| crystal | symmetry | functional | γ [mJ/(mol K²)] |
|---|---|---|---|
| GaNiSc2 | P4/mmm, #123 | PBEsol+DMFT | 6.072 |